First-principles data

| Crystal | Symmetry | Case | Theory | Remark | Largest local magnetic moment (spin contribution) [Bohr magnetons] |
|---|---|---|---|---|---|
| rhombohedral CrCl3 | - | substitutional platinum impurity at the chromium site, 1 in 8 | HSE06 | doubtful | 2.772 |
| CeBr3 | #176 | - | HSE06 | - | 0.982 |